| Crystal | Symmetry | Case | Method | Volume [Å³ per atom] |
|---|---|---|---|---|
| InGeSb | R3m, No. 160 | - | DFT-PBEsol | 25 |
| PaCs$_2$Br$_6$ | Fm-3m, No. 225 | - | r2SCAN+rVV10 | 37 |
| NpIn$_2$O$_6$ | P4$_2$/mnm, No. 136 | - | r2SCAN+U | 13 |
| AlV$_3$B$_4$ | Pmmm, No. 47 | - | DFT-r2SCAN | 9 |
| PtNaRbF$_6$ | P312, No. 149 | - | DFT-HSE06 | 19 |
| Ga(SH)S | Pna21 | - | DFT-r2SCAN | 20 |
| UCs$_2$Br$_6$ | Fm-3m, No. 225 | - | PET-OMat-S (machine-learned potential) | 42 |
| V$_2$NbTaPbO$_{11}$ | R3m, No. 160 | (0001) plane strained biaxially by -2% | DFT-r2SCAN | 15 |